compound	space group	method	result
Ba3Sr	Cmcm	r2SCAN	cell volume V 1001 Å³; number of atoms in the cell 16
HfO8TiZr2	I-42m	PBEsol	cell volume V 259.9 Å³; number of formula units Z 2
CaAl2O4	P21/m	HSE06	cell volume V 144.7 Å³; number of atoms in the cell 14
Bi2S5	C2	r2SCAN+D4	cell volume V (Z = 8) 1518 Å³; volume per atom 27.11 Å³
AlCrMgO4 spinel	Imma	r2SCAN	cell volume V 276.9 Å³; number of atoms in the cell 28; volume per atom 9.890 Å³
NiO24P6Ti3V2	R3	r2SCAN+U	cell volume V (hexagonal axes) 1310 Å³; number of formula units Z 3; volume per atom 12.13 Å³
La2Li2O10Ti3	I4/mmm	r2SCAN+U	cell volume V (Z = 2) 392.4 Å³
Ge2Si5	Imma	PET-OMat-S (machine-learned potential)	cell volume V (28 atoms) 595.5 Å³